Computed values

Q: What does r²SCAN give for NiAs-type titanium monoantimonide?
A: The mean net atomic charge of Ti from Bader analysis is 1.25 e and the mean net atomic charge of Sb from Bader analysis is -1.25 e.

Q: What does r2SCAN+U give for triclinic nickel titanium trioxide [P1]?
A: The B/G ratio is 2.19, the longitudinal speed of sound is 7.98 km/s, the transverse acoustic velocity is 4.25 km/s, the average sound velocity is 4.75 km/s, the characteristic Debye temperature Θ is 654 K and the minimum lattice thermal conductivity is 2.0 W m⁻¹ K⁻¹.

Q: What does r²SCAN give for tetragonal ordered BaIn0.5Al3.5 [P-4m2]?
A: The DOS at the Fermi level is 0.22 per eV per atom.

Task: estimate the HSEsol result for monoclinic FeTe2O5Br [P2_1/c].
Answer: ΔHf -1.2 eV/atom

Task: estimate the r2SCAN+rVV10 result for orthorhombic Sn4OS3 [Pmn2_1].
Answer: shear modulus G 13.9 GPa, Young's modulus E 35.3 GPa, Poisson ratio 0.27, crystal density 4.89 g/cm^3, bulk modulus of elasticity 22.0 GPa and universal anisotropy index (5G_V/GR + KV/KR − 6) 2.3

Q: What does r2SCAN + spin-orbit coupling give for K2PdHgH6 [Fm-3m]?
A: The valence-band spin-splitting energy is 0.00 meV, the valence-band linear Rashba/Dresselhaus spin-splitting coefficient is 0.00 eV Å, the spin-orbit-induced spin splitting in the conduction band is 0.00 meV and the spin-splitting strength α in the conduction band is 0.00 eV Å.

Task: estimate the r²SCAN result for orthorhombic Ag5Ge [Cmmm].
Answer: mean imaginary part of the interband dielectric function from 800 to 2500 nm 36

Q: What does r2SCAN+rVV10 give for monoclinic C4H12F10N2Th2 [P2_1/c]?
A: The C11 is 85.9 GPa, the C12 is 33.7 GPa, the C13 is 39.8 GPa, the C22 is 84.4 GPa, the C23 is 40.3 GPa and the C33 is 101 GPa.

Task: estimate the r2SCAN with HSE06 band edges result for Fe on Mg's site in Li2MgSi [P-43m] (site 3c at 0 0.5 0.5).
Answer: number of singly occupied orbitals in the +1 charge state 5, number of singly occupied orbitals in the 0 charge state 4 and number of singly occupied orbitals in the -1 charge state 3

Task: estimate the r2SCAN+rVV10 result for amorphous Sn46Zn28W17Si9 oxide (remark: a learned potential made the glass).
Answer: mass per unit volume 6.016 g/cm^3, elastic modulus 86.147 GPa, average cation CN 5.091, average distance between bonded atoms 1.975 angstrom and formation energy relative to the pure elements -1.926 eV/atom

Task: estimate the r2SCAN+rVV10 result for Ca4ZnO5 [I4].
Answer: ΔHf -2.9 eV/atom

Task: estimate the r²SCAN result for orthorhombic rubidium perbromate [Pnma].
Answer: shear modulus G 7.4 GPa, Young's modulus E 19.4 GPa, Poisson ratio 0.31, crystal density 3.51 g/cm^3, bulk modulus of elasticity 17.3 GPa and universal anisotropy index (5G_V/GR + KV/KR − 6) 1.3
Measurements on it find a density of 3.68 g/cm³ (298 K).